Ru-99 Moessbauer spectrometry of ThRu4B4 [#142] was studied in r2SCAN, where its Ru Mössbauer shift δ (w.r.t. Ru metal) equals -0.24 mm/s, its Ru Mössbauer quadrupole coupling constant e²qQ equals 0.39 mm/s, its ruthenium electric field gradient (V_zz) equals 5.08 ×10²¹ V/m² and its (V_xx − V_yy)/V_zz at the Ru site equals 0.80.

Within r2SCAN, the 99Ru Mössbauer spectrum of Y2Ru2Zn [C2/c] is found to have a Ru Mössbauer shift δ (w.r.t. Ru metal) of 0.11 mm/s, a Ru Mössbauer quadrupole coupling constant e²qQ of 0.41 mm/s, a ruthenium electric field gradient (V_zz) of 5.33 ×10²¹ V/m² and a (V_xx − V_yy)/V_zz at the Ru site of 0.75.

Ru-99 Moessbauer spectrometry of Sc6RuAs2 [#189] was studied in r2SCAN, where its Ru Mössbauer shift δ (w.r.t. Ru metal) equals 0.33 mm/s, its Ru Mössbauer quadrupole coupling constant e²qQ equals 0.58 mm/s, its ruthenium electric field gradient (V_zz) equals 7.50 ×10²¹ V/m² and its (V_xx − V_yy)/V_zz at the Ru site equals 0.23.

Ru-99 Moessbauer spectrometry of Y2Ru2Zn15 [#166] was studied in r2SCAN, where its Ru Mössbauer shift δ (w.r.t. Ru metal) equals -0.49 mm/s, its Ru Mössbauer quadrupole coupling constant e²qQ equals 0.30 mm/s, its ruthenium electric field gradient (V_zz) equals 3.87 ×10²¹ V/m² and its (V_xx − V_yy)/V_zz at the Ru site equals 0.00.

Ru-99 Moessbauer spectrometry of Sc3RuRh2Al3 [#189] was studied in r2SCAN, where its Ru Mössbauer shift δ (w.r.t. Ru metal) equals -0.19 mm/s, its Ru Mössbauer quadrupole coupling constant e²qQ equals 0.68 mm/s, its ruthenium electric field gradient (V_zz) equals 8.73 ×10²¹ V/m² and its (V_xx − V_yy)/V_zz at the Ru site equals 0.00.

Within r2SCAN, the 99Ru Mössbauer spectrum of Nb3Ru [P4/mmm] is found to have a Ru Mössbauer shift δ (w.r.t. Ru metal) of 0.06 mm/s, a Ru Mössbauer quadrupole coupling constant e²qQ of 0.64 mm/s, a ruthenium electric field gradient (V_zz) of 8.23 ×10²¹ V/m² and a (V_xx − V_yy)/V_zz at the Ru site of 0.00.